Simulation summary

With r2SCAN + spin-orbit coupling, we obtain for Cd2PbTl3F9 (space group P-3m1) a valence spin splitting of 0.00 meV, a valence spin splitting coefficient α of 0.00 eV Å, a conduction spin splitting of 0.00 meV and a conduction spin splitting coefficient α of 0.00 eV Å. Calculations on VCrCa2O6 (space group P21/c) with r2SCAN+U yield a gap slope with pressure of -10.1 meV/GPa, a computed gap slope with log volume of 1.93 eV, a computed least direct gap slope with log volume of 0.93 eV, a log moment slope with log volume of 0.30 and a hydrostatic bulk modulus of 192 GPa.